DFT results

crystal & symmetry & theory & result & experiment \\
\hline
hexagonal Pd2As & - & r2SCAN & energy above hull (E_hull) 14 meV atom⁻¹; atomisation energy per atom 4.05 eV per atom; DOS(EF) 0.54 per eV per atom; band value of the electronic specific heat coefficient 3.81 mJ/(mol K²); density 10.18 g/cm³ & density = 10.33 g/cm³ (β, Fe2P type (C22), directly measured density) \\
Ni3Mg2Sc3 & P6_3/mcm & r2SCAN & energy above hull (E_hull) 76 meV atom⁻¹; atomisation energy per atom 3.96 eV per atom; DOS(EF) 0.80 per eV per atom; band value of the electronic specific heat coefficient 15.04 mJ/(mol K²); density 4.33 g/cm³ & - \\
YFeNiP2 & I-4m2 & r2SCAN & energy above hull (E_hull) 41 meV atom⁻¹; atomisation energy per atom 5.03 eV per atom; DOS(EF) 0.34 per eV per atom; band value of the electronic specific heat coefficient 3.95 mJ/(mol K²); density 6.26 g/cm³ & - \\
Ti5ZnSn3 & P63/mcm & r2SCAN & energy above hull (E_hull) 0.0 meV atom⁻¹; atomisation energy per atom 4.28 eV per atom; DOS(EF) 0.61 per eV per atom; band value of the electronic specific heat coefficient 12.96 mJ/(mol K²); density 6.77 g/cm³; heat of formation with spin-orbit effects included -0.425 eV per atom & - \\
Hf2Co2Sn & Cmmm & r2SCAN & energy above hull (E_hull) 65 meV atom⁻¹; atomisation energy per atom 5.43 eV per atom; DOS(EF) 0.58 per eV per atom; band value of the electronic specific heat coefficient 6.80 mJ/(mol K²); density 11.36 g/cm³; heat of formation with spin-orbit effects included -0.347 eV per atom & - \\
Ti4V3Mn5 & Amm2 & r2SCAN & energy above hull (E_hull) 24 meV atom⁻¹; atomisation energy per atom 4.21 eV per atom; DOS(EF) 0.48 per eV per atom; band value of the electronic specific heat coefficient 13.7 mJ/(mol K²); density 6.04 g/cm³ & - \\
CaCu2In3 & Cmcm & r2SCAN & energy above hull (E_hull) 105 meV atom⁻¹; atomisation energy per atom 3.06 eV per atom; DOS(EF) 0.21 per eV per atom; band value of the electronic specific heat coefficient 2.94 mJ/(mol K²); density 6.64 g/cm³ & - \\
Nb3U2Ge4 & Pnma & r2SCAN & energy above hull (E_hull) 0.0 meV atom⁻¹; atomisation energy per atom 5.66 eV per atom; DOS(EF) 0.62 per eV per atom; band value of the electronic specific heat coefficient 13.14 mJ/(mol K²); density 10.08 g/cm³; heat of formation with spin-orbit effects included -0.591 eV per atom & - \\
CdYb2Sb2 & Cmc2_1 & r2SCAN+rVV10 & energy above hull (E_hull) 16 meV atom⁻¹; atomisation energy per atom 3.20 eV per atom; DOS(EF) 0.25 per eV per atom; band value of the electronic specific heat coefficient 2.95 mJ/(mol K²); density 8.41 g/cm³; heat of formation with spin-orbit effects included -0.897 eV per atom & - \\
Sc6Rh5Ge & Immm & r2SCAN & energy above hull (E_hull) 71 meV atom⁻¹; atomisation energy per atom 5.58 eV per atom; DOS(EF) 0.37 per eV per atom; band value of the electronic specific heat coefficient 10.6 mJ/(mol K²); density 7.00 g/cm³ & - \\
Ir2Ni2W3 & Cmmm & r2SCAN & energy above hull (E_hull) 68 meV atom⁻¹; atomisation energy per atom 6.92 eV per atom; DOS(EF) 0.55 per eV per atom; band value of the electronic specific heat coefficient 9.03 mJ/(mol K²); density 18.23 g/cm³; heat of formation with spin-orbit effects included -0.131 eV per atom & - \\
Al2Au2Pd3 & C2/m & r2SCAN & energy above hull (E_hull) 77 meV atom⁻¹; atomisation energy per atom 4.32 eV per atom; DOS(EF) 0.30 per eV per atom; band value of the electronic specific heat coefficient 5.04 mJ/(mol K²); density 11.72 g/cm³; heat of formation with spin-orbit effects included -0.565 eV per atom & - \\
GaCu3Y4 & R-3m & r2SCAN & energy above hull (E_hull) 39 meV atom⁻¹; atomisation energy per atom 4.21 eV per atom; DOS(EF) 0.63 per eV per atom; band value of the electronic specific heat coefficient 11.84 mJ/(mol K²); density 6.00 g/cm³ & - \\
AuIrBa4I2 & P2/m & r2SCAN+rVV10 & energy above hull (E_hull) 21 meV atom⁻¹; atomisation energy per atom 3.97 eV per atom; DOS(EF) 0.69 per eV per atom; band value of the electronic specific heat coefficient 12.96 mJ/(mol K²); density 6.41 g/cm³; heat of formation with spin-orbit effects included -1.045 eV per atom & - \\
GaRh2LaSb & P4/nmm & r2SCAN & energy above hull (E_hull) 50 meV atom⁻¹; atomisation energy per atom 4.95 eV per atom; DOS(EF) 0.87 per eV per atom; band value of the electronic specific heat coefficient 10.20 mJ/(mol K²); density 8.80 g/cm³; heat of formation with spin-orbit effects included -0.913 eV per atom & - \\
Zn8ZrSc3 & P3m1 & r2SCAN & energy above hull (E_hull) 26 meV atom⁻¹; atomisation energy per atom 2.84 eV per atom; DOS(EF) 0.57 per eV per atom; band value of the electronic specific heat coefficient 16.0 mJ/(mol K²); density 6.26 g/cm³ & - \\
GaZnZr2 & P4/mmm & r2SCAN & energy above hull (E_hull) 78 meV atom⁻¹; atomisation energy per atom 4.37 eV per atom; DOS(EF) 0.77 per eV per atom; band value of the electronic specific heat coefficient 7.24 mJ/(mol K²); density 7.13 g/cm³ & - \\
FePt5P & P4/mmm & r2SCAN & energy above hull (E_hull) 0.0 meV atom⁻¹; atomisation energy per atom 5.61 eV per atom; DOS(EF) 0.27 per eV per atom; band value of the electronic specific heat coefficient 4.48 mJ/(mol K²); density 16.86 g/cm³; heat of formation with spin-orbit effects included -0.370 eV per atom & - \\
InTiCo2 & Fm-3m & r2SCAN & energy above hull (E_hull) 0.0 meV atom⁻¹; atomisation energy per atom 4.40 eV per atom; DOS(EF) 0.29 per eV per atom; band value of the electronic specific heat coefficient 2.80 mJ/(mol K²); density 8.30 g/cm³ & - \\
BaPdAu2 & R-3m & r2SCAN & energy above hull (E_hull) 100 meV atom⁻¹; atomisation energy per atom 3.82 eV per atom; DOS(EF) 0.52 per eV per atom; band value of the electronic specific heat coefficient 4.92 mJ/(mol K²); density 10.34 g/cm³; heat of formation with spin-orbit effects included -0.576 eV per atom & - \\
AlNi3Y4 & Pmm2 & r2SCAN & energy above hull (E_hull) 58 meV atom⁻¹; atomisation energy per atom 4.62 eV per atom; DOS(EF) 0.65 per eV per atom; band value of the electronic specific heat coefficient 12.24 mJ/(mol K²); density 5.46 g/cm³ & - \\
Al2GaRuSc3Ge2 & Amm2 & r2SCAN & energy above hull (E_hull) 14 meV atom⁻¹; atomisation energy per atom 4.84 eV per atom; DOS(EF) 0.23 per eV per atom; band value of the electronic specific heat coefficient 4.95 mJ/(mol K²); density 5.36 g/cm³ & - \\
LuV2Al20 & Fd-3m & r2SCAN & energy above hull (E_hull) 0.0 meV atom⁻¹; atomisation energy per atom 3.91 eV per atom; DOS(EF) 0.34 per eV per atom; band value of the electronic specific heat coefficient 18.4 mJ/(mol K²); density 3.66 g/cm³ & - \\
Al2Au4CuCa & R-3m & r2SCAN & energy above hull (E_hull) 99 meV atom⁻¹; atomisation energy per atom 3.81 eV per atom; DOS(EF) 0.35 per eV per atom; band value of the electronic specific heat coefficient 6.56 mJ/(mol K²); density 10.69 g/cm³; heat of formation with spin-orbit effects included -0.467 eV per atom & - \\
AlTi4Ge6Si & I-4m2 & r2SCAN & energy above hull (E_hull) 19 meV atom⁻¹; atomisation energy per atom 4.65 eV per atom; DOS(EF) 0.22 per eV per atom; band value of the electronic specific heat coefficient 6.4 mJ/(mol K²); density 6.02 g/cm³ & - \\
AlIn2Au8 & C2/m & r2SCAN & energy above hull (E_hull) 27 meV atom⁻¹; atomisation energy per atom 3.42 eV per atom; DOS(EF) 0.29 per eV per atom; band value of the electronic specific heat coefficient 7.6 mJ/(mol K²); density 14.38 g/cm³; heat of formation with spin-orbit effects included -0.173 eV per atom & - \\
AlZn3Zr2 & Fmmm & r2SCAN & energy above hull (E_hull) 14 meV atom⁻¹; atomisation energy per atom 3.66 eV per atom; DOS(EF) 0.44 per eV per atom; band value of the electronic specific heat coefficient 6.18 mJ/(mol K²); density 6.51 g/cm³ & - \\
Ga3Ca2Ge & Cm & r2SCAN & energy above hull (E_hull) 76 meV atom⁻¹; atomisation energy per atom 3.29 eV per atom; DOS(EF) 0.34 per eV per atom; band value of the electronic specific heat coefficient 4.86 mJ/(mol K²); density 4.73 g/cm³ & - \\
GaNiY & Pnma & r2SCAN & energy above hull (E_hull) 0.0 meV atom⁻¹; atomisation energy per atom 4.53 eV per atom; DOS(EF) 0.60 per eV per atom; band value of the electronic specific heat coefficient 4.23 mJ/(mol K²); density 6.75 g/cm³ & - \\
Er5Ga3 & P63/mcm & r2SCAN & energy above hull (E_hull) 32 meV atom⁻¹; DOS(EF) 0.91 per eV per atom; band value of the electronic specific heat coefficient 17.20 mJ/(mol K²); density 8.62 g/cm³; net moment of the non-4f electrons 0.83 μB per formula unit & - \\
Ca2SiN2 & Cmce & r2SCAN & energy above hull (E_hull) 64 meV atom⁻¹; atomisation energy per atom 4.87 eV per atom; DOS(EF) 0.04 per eV per atom; band value of the electronic specific heat coefficient 0.50 mJ/(mol K²); density 2.99 g/cm³ & - \\
ScTaAl2 & P4/mmm & r2SCAN & energy above hull (E_hull) 73 meV atom⁻¹; atomisation energy per atom 5.15 eV per atom; DOS(EF) 0.37 per eV per atom; band value of the electronic specific heat coefficient 3.52 mJ/(mol K²); density 6.55 g/cm³; heat of formation with spin-orbit effects included -0.361 eV per atom & - \\